DFT results

PBEsol+DMFT gives CoMn (P-3m1) an electronic heat capacity coefficient γ of 12.320 mJ/(mol K²). PBEsol+DMFT gives the (010) facet of Fe2CoSe4 (C2/m) (film thickness 6.9 Å) an electronic heat capacity coefficient γ of 48.720 mJ/(mol K²).